Simulation summary

crystal & space group & method & energy above hull (E$_{hull}$) [meV/atom] & cohesive energy [eV atom⁻¹] & total density of states (TDOS) at E$_{F}$ [per eV per atom] & bare linear specific-heat coefficient γ$_{b}$ [mJ/(mol K²)] & mass per unit volume [g/cm3] & DFT+SOC formation energy [eV atom⁻¹] \\
\hline
rhombohedral Ag$_{4}$BiF$_{8}$ & R$\bar{3}$m, no. 166 & DFT-r2SCAN & 138 & 3.11 & 0.44 & 13.5 & 5.52 & -1.470 \\